First-principles data

With r²SCAN, we obtain for Ba3Pd3Sn (Cmcm) (remark: metallic, and in good metals electrons carry most of the heat) a bulk/shear modulus ratio of 3.04, a longitudinal wave velocity of 2.98 km s⁻¹, a shear wave velocity of 1.43 km s⁻¹, a mean sound speed of 1.60 km s⁻¹, a Debye temperature T_D of 155 K and a minimum phonon thermal conductivity of 0.34 W/mK.
With r²SCAN, we obtain for V₄GaC₂As (P-6m2) a calculated E_gap of 0.00 eV.
Calculations on Y₃Mg₅ (Cmmm) with r²SCAN yield a calculated E_gap of 0.00 eV.
Calculations on Ti₁₁Rh₉Pt₄ (Cmmm) with r²SCAN yield a n(Ti 3d) per atom summed over filled states of 2.8, a Ti 3d-band center vs. E_F (occupied states) of -2.37 eV, a n(Rh 4d) per atom summed over filled states of 8.3, a Rh 4d-band center vs. E_F (occupied states) of -3.11 eV, a n(Pt 5d) per atom summed over filled states of 8.9 and a Pt 5d-band center vs. E_F (occupied states) of -4.12 eV.
With LDA, we obtain for Tl₃Ga₃SeS₂Te₃ (P1) (at 3 GPa) a calculated E_gap of 0.00 eV.
Calculations on Si on N's site in beta-Si3N4 (P63/m) (site 2c at 1/3 2/3 0.25) with DD-RSH-CAM (remark: further charges may be stable) yield a zero-phonon line for hole capture in charge state -1 of 4.92 eV, a lattice reorganization energy λ (h⁺ capture, initial q = -1) of 0.77 eV, a mean phonon energy E_ph for capture of a hole by the -1 charge state of 90 meV, a lower bound on the Huang–Rhys factor S for hole capture in charge state -1 of 8.6, a classical activation barrier to radiationless hole capture at a centre of charge -1 of 5.55 eV and a free-to-bound emission peak (radiative hole capture, initial q = -1) of 4.15 eV.
Calculations on Mg3WN4 (Pmn21) with DD-RSH-CAM with spin-orbit coupling yield a calculated DD-RSH-CAM E_g(min. direct) − E_g(fundamental) of 0.20 eV.
Calculations on Y2Zr3Rh4 (P21/c) with r²SCAN yield a shortest Zr–Rh bond length of 2.66 angstrom and a shortest Y–Rh bond length of 2.89 angstrom.
With r²SCAN, we obtain for HfRhIrZn (F-43m) a Hf 5d partial density of states at the Fermi level per eV per Hf atom of 0.12, a Rh 4d partial density of states at the Fermi level per eV per Rh atom of 0.13, an Ir 5d partial density of states at the Fermi level per eV per Ir atom of 0.085 and a Zn 3d partial density of states at the Fermi level per eV per Zn atom of 0.003.
With r²SCAN, we obtain for La₂Ir₂Ga₃ (C2/m) a K_0 of 107 GPa.
Calculations on LaYO2Se (P21/m) (at 300 K) with r²SCAN yield a κ_lat (a axis) of 3.6 W/mK, a lattice contribution to the b-axis thermal conductivity of 8.5 W/mK and a κ_L,c of 5.2 W/mK.
With r²SCAN+rVV10, we obtain for TlCdVO₄ (P2₁/m) an in-plane m_e* of 1.8 m0, an n-type DOS effective mass of 3.4 m0, an effective density of states in the conduction band at room temperature of 1.6e+20 cm⁻³, a gap to the next-higher conduction band of 0.00 eV, a hole effective mass of 1.2 m0 and an in-plane hole mass of 1.8 m0.
Calculations on BaRhCuZn (R3m) with r²SCAN yield a ħω_p of 4.4 eV, an RMS Fermi speed of 0.58 ×10⁶ m/s, an Allen–Dynes logarithmically averaged phonon energy of 9.6 meV, an Allen–Dynes root-mean-square phonon frequency ω_2 of 12 meV, a λ⟨ω²⟩ of 53 meV² and a median phonon energy weighted by α²F(ω)/ω of 9.4 meV.
With r²SCAN, we obtain for MgAgAu4 (C2/m) a real part ε_1 of the complex permittivity for 633 nm light of -16 and an imaginary part of the dielectric function at 633 nm of 7.1.
With HSE06, we obtain for Cu3MnGa2Se6 (Fdd2) a calculated energy gap for one spin direction of 2.09 eV.
Calculations on C₁₀H₉O₃N₂Cl·H₂O (P1) with r²SCAN+rVV10 yield an effective mass of electrons of 2.70 m0.
Calculations on K₂InTlI₆ (R3) with r²SCAN (remark: without LO-TO splitting) yield a highest optical phonon frequency at Γ of 123 cm⁻¹.
With r²SCAN+U, we obtain for LaCe₂O₄I (P4/mmm) a shortest Ce–O bond length of 2.28 angstrom, a shortest La–O bond length of 2.54 angstrom and a shortest Ce–I bond length of 3.79 angstrom.
Calculations on LaPdSn (P6₃/mmc) with r²SCAN yield a Debye temperature from elastic wave velocities of 208.6 K.
With r²SCAN+SOC, we obtain for Ni₃Pt (I4/mmm) a MAE density of 3.22 MJ/m³, a magnetocrystalline anisotropy energy of 0.32 meV per magnetic atom, a μ₀H_K of 12 T, a κ (magnetic hardness) of 2.96, an upper limit of the energy product of 92 kJ/m³ and a spin part of the magnetisation of 0.68 T. As measured, Ni0.75Pt0.25 (alloy) has a saturation moment per atom of 0.44 μB.
With r²SCAN, we obtain for Y₂Pd₅Ge₂ (P4/mmm) an imaginary part of the dielectric constant due to interband transitions at 0.5 eV of 55, an imaginary part of the dielectric constant due to interband transitions at 0.75 eV of 47, an imaginary part of the dielectric constant due to interband transitions at 1 eV of 32, an imaginary part of the dielectric constant due to interband transitions at 1.25 eV of 33, an imaginary part of the dielectric constant due to interband transitions at 1.5 eV of 33 and an imaginary part of the dielectric constant due to interband transitions at 2 eV of 22.
With r²SCAN+U+rVV10, we obtain for K₂MgMnCl₆ (R-3m) a net magnetic moment μ of 0.00 μB/atom.
With r²SCAN+rVV10, we obtain for C₁₀H₁₅ClN₄OSZn (P-1) a shortest O–H bond length of 1.01 angstrom, a shortest C–H bond length of 1.08 angstrom, a shortest C–N bond length of 1.29 angstrom, a NN N–N separation of 1.33 angstrom, a shortest C–S bond length of 1.72 angstrom and a shortest Zn–O bond length of 2.04 angstrom.
With HSE06+SOC, we obtain for holes in Sr₂CdUO₆ (P2₁/c) a Seebeck coefficient at 900 K and a carrier concentration of 1e+18 cm⁻³ of 792 μV K⁻¹, a Seebeck coefficient at 900 K and a carrier concentration of 1e+19 cm⁻³ of 594 μV K⁻¹, a Seebeck coefficient at 900 K and a carrier concentration of 1e+20 cm⁻³ of 396 μV K⁻¹ and a Seebeck coefficient at 900 K and a carrier concentration of 1e+21 cm⁻³ of 200 μV K⁻¹.